ThSrCl6 in R-3, +1.5% shear deformation between [11-20] and [0001] by HSE06 (remark: doubtful: the k-points may have missed a band edge, or a crossing of bands) → computed smallest direct gap 6.693 eV
Ga5P3Te3 in Pmm2 by r2SCAN+rVV10 → bulk modulus 59 GPa
Ag2NaBr2Cl in Cmc21 by r2SCAN+rVV10 → electron mass (along c) 0.34 m_e, electron mass (along b) 0.35 m_e, electron mass (along a) 0.36 m_e
ordered Mg0.5Cd0.5Te in I-42d by r²SCAN (remark: signs depend on the cell's orientation) → second-harmonic coefficient (d14) 28.4 pm/V
ordered Cs0.5K0.25Rb0.25Mg0.5Cd0.5Sb in Fmm2, +1.2% strain applied along the [100] axis by GGA-PBEsol → volume 34.2 Å³/atom
Cu2TlICl2 in P21/m by r2SCAN+rVV10 shifted to the HSE06 gap → refractive index at long wavelengths 2.20, electronic permittivity 4.86, refractive index at 589 nm 2.30, birefringence at long wavelengths 0.065, birefringence at 589 nm 0.081, Abbe number 17
silver cobalt oxide in P63/mmc, for T = 600 K by r2SCAN+U → median speed (heat carriers along the worst direction) 4.3 km/s, median lifetime (heat carriers along the worst direction) 19 ps
amorphous titanium hafnium oxide (Ti0.61Hf0.39O2) by r2SCAN+rVV10 (remark: a learned potential made the glass) → density 6.25 g/cm³
InGa4N5 in Imm2 by HSE06 → computed smallest direct gap 2.179 eV; vs lab value: In0.20Ga0.80N (alloy, P63mc): band gap 2.4 eV (film, 298 K, n-type, corrected for Fermi energy using interpolated electron mass, resonant Raman scattering)
Cu7Ag in Fm-3m by r²SCAN → permittivity at 633 nm (ε1) -10, permittivity at 633 nm (ε2) 7.5
Cs2ScV3F12 in R-3m by r2SCAN+U → energy of formation -3.41 eV/atom
IrMnCa2O6 in P21/m by r2SCAN+U → magnetisation 0.20 T